Calculated properties

TlSbP2S6 (#4), chlorine substituting for sulfur (ClS), site 2a: 0.33 0.42 0.0
functional: r²SCAN+rVV10 with HSE06 band edges
(+/-) thermodynamic transition level above the valence band edge: 1.51 eV
(+/-) thermodynamic transition level below the conduction band edge: 1.12 eV

Sr2TaN3 (#15), hydrogen interstitial defect (H_{i})
functional: DD-RSH-CAM
(+/-) thermodynamic transition level above the valence band edge: 2.74 eV
(+/-) thermodynamic transition level below the conduction band edge: 1.26 eV